Within DFT-r2SCAN, LaSeS (No. 62) is found to have a net magnetisation of 0.00 μB per formula unit.